{"compound": "BaZn3O4", "space_group": "Pmc21", "method": "r²SCAN", "mass per unit volume [g/cc]": 5.79, "decomposition energy ΔE_d (compound minus competing phases) [meV atom⁻¹]": 89, "E_coh [eV/atom]": 4.09}
{"compound": "lithium nickel carbide (Li₂Ni₂C)", "space_group": "P4/mmm", "method": "r2SCAN+rVV10", "mass per unit volume [g/cc]": 4.37, "decomposition energy ΔE_d (compound minus competing phases) [meV atom⁻¹]": 41, "E_coh [eV/atom]": 4.19, "electronic density of states at the Fermi level N(E_F) [per eV per atom]": 0.37}
{"compound": "lanthanum gallium oxide (La₃GaO₆)", "space_group": "Cmc2₁", "method": "r2SCAN+rVV10", "mass per unit volume [g/cc]": 6.18, "decomposition energy ΔE_d (compound minus competing phases) [meV atom⁻¹]": 2, "E_coh [eV/atom]": 6.67}
{"compound": "ruthenium iridium oxide (Ru₂IrO₆)", "space_group": "Pnnm", "method": "r²SCAN", "mass per unit volume [g/cc]": 8.60, "E_coh [eV/atom]": 5.20, "electronic density of states at the Fermi level N(E_F) [per eV per atom]": 0.343}